Calculated properties

tetragonal ordered Mg0.25Hg0.25Zn0.5Se [#121], mercury vacancy | r2SCAN+rVV10 with HSE06 band edges (remark: further charges may be stable) | zero-phonon transition energy for electron capture by the q = -1 defect 0.94 eV | relaxation energy for electron capture in charge state -1 0.47 eV | mean phonon energy ħω for electron capture at q = -1 21 meV | lower limit of the Huang-Rhys parameter for electron capture at q = -1 22.2 | classical barrier height Eb for radiationless electron capture at defect charge -1 0.12 eV | vertical emission energy for radiative electron capture by the -1 state 0.47 eV
CsK2NpO4 [C2/m] | r2SCAN+U | unsigned quadrupole coupling constant (QCC) of K 5.63 MHz | highest NQR transition frequency for K 3.05 MHz
rhombohedral lanthanum ruthenium germanide La2Ru3Ge [#166] | r²SCAN | bulk modulus B 136 GPa
monoclinic barium hafnium oxide Ba2Hf3O8 [#12], 300 K | r²SCAN | lattice thermal conductivity 5.5 W/m·K | isotopically pure κph 5.5 W/m·K | lattice thermal conductivity at a crystallite size of 100 nm 3.4 W/m·K | thermal diffusivity due to phonons 2.7 mm²/s | CV 2.03 MJ/(m³ K) | heat-capacity-weighted anharmonic linewidth-to-frequency ratio in percent 2.2
AgW(PO4)2 [C2/m] | HSE | electronic contribution to the dielectric constant 3.21 | RI 1.79 | birefringence δ 0.121 | normal-incidence reflectance below the band gap 0.080 | electronic part of the polarisability (αel) 17.4 Å³ per formula unit
TiCoBi [F-43m] | r²SCAN | calculated energy band gap 1.01 eV
HfNbGe2 [Imm2] | r2SCAN+SOC | D(E) averaged from about 0.2 eV below to about 0.2 eV above EF 0.750 states/eV per atom | ⟨vF⟩ 2.559 10⁵ m/s
hexagonal yttrium scandium copper telluride Y3Sc3CuTe2 [#189] | r²SCAN | density of states at the Fermi level with spin-orbit coupling 1.06 per eV per atom
perovskite KVF3 [Pm-3m] | r2SCAN+U | rigidity modulus 37.5 GPa | Young's modulus E 96.6 GPa | Poisson ratio 0.29 | ρ_calc 3.45 g/cc | bulk modulus 75.4 GPa | universal elastic anisotropy (AU) 1.6
cubic tantalum nickel silicide Ta3Ni2Si [#227] | r²SCAN (remark: metallic, and in good metals electrons carry most of the heat) | electronic thermal conductivity from the Wiedemann–Franz law at 300 K 2.8 W/m·K | ratio of bulk to shear moduli (K/G) 2.93 | longitudinal elastic wave velocity (vl) 4.91 km s⁻¹ | shear wave velocity 2.38 km s⁻¹ | average acoustic velocity 2.67 km s⁻¹ | Debye characteristic temperature 328 K | κph,min 0.91 W/m·K
orthorhombic tantalum niobium phosphide TaNb5P6 [#38] | SCAN | D(E) averaged from about 0.4 eV below to about 0.4 eV above EF 0.294 states/eV per atom
tetragonal intermetallic CaScPb6 [#123] | GGA-PBEsol | volume per atom 27.6 Å3/atom